Calculated properties

| crystal | symmetry | case | functional | remark | result |
|---|---|---|---|---|---|
| ordered MgSe0.75S0.25 | Pmn21 | - | r2SCAN+rVV10 | - | energy above hull 29 meV/atom; cohesive energy 3.81 eV/atom; density 3.03 g/cm³ |
| S40As39Se21 glass | - | - | r2SCAN+rVV10 | a learned potential made the glass; this method failed its lab check; its conductivities tend to be low | Allen-Feldman thermal conductivity (600 K) 0.166 W/(m K) |
| TmAgSi | P-62m | - | r2SCAN meta-GGA | - | elastic constant (C11) 174 GPa; elastic constant (C12) 53.4 GPa; elastic constant (C13) 68.5 GPa; elastic constant (C33) 178 GPa; elastic constant (C44) 75.0 GPa |
| Pnnm RuAs2(001) on R-3m Cs2O(0001) | - | - | r2SCAN+rVV10 | - | work of separation 0.513 J/m²; shortest distance across 3.49 Å; interface dipole 2.90 eV |
| Hg2BeTe3 | Cmc21 | - | r2SCAN and r2SCAN+rVV10 | - | largest Pockels coefficient 10.5 pm/V; largest n3r 327 pm/V; largest n3r over the permittivity along the field 20.6 pm/V |
| VMnAlC | P-3m1 | - | r2SCAN meta-GGA | - | interband ε2 (0.5 eV) 33; interband ε2 (0.75 eV) 28; interband ε2 (1 eV) 25; interband ε2 (1.25 eV) 26; interband ε2 (1.5 eV) 21; interband ε2 (2 eV) 20 |
| PtAu2Zn6 | Fmmm | - | r2SCAN meta-GGA | - | volume 14.8 Å³/atom |
| LaNi3As2 | C2/m | - | r2SCAN meta-GGA | - | interband ε2 (0.5 eV) 67; interband ε2 (0.75 eV) 43; interband ε2 (1 eV) 28; interband ε2 (1.25 eV) 20; interband ε2 (1.5 eV) 17; interband ε2 (2 eV) 15 |
| Ca2RhAlO6 | C2/m | - | SevenNet-0 (machine-learned potential) | - | lowest optical phonon at the zone centre (negative if imaginary) 78.11 cm⁻¹ |
| La3MoO6 | R-3 | - | r2SCAN+U | the magnetic order is undecided | largest atomic moment 1.86 μB; magnetisation 0.00 T; lead of parallel spins over the best other order -1 meV per magnetic atom |
| Ba3MgTa2O9 | P-3m1 | holes | HSE06 + spin-orbit coupling | - | Seebeck coefficient at 300 K (doping 1e+18 per cm³) 739 μV/K; Seebeck coefficient at 300 K (doping 1e+19 per cm³) 541 μV/K; Seebeck coefficient at 300 K (doping 1e+20 per cm³) 344 μV/K; Seebeck coefficient at 300 K (doping 1e+21 per cm³) 158 μV/K |
| TiRu6Si5 | Cmmm | - | r2SCAN meta-GGA | - | resistivity times mean free path along worst axis 62.3 ×10⁻¹⁶ Ω m² |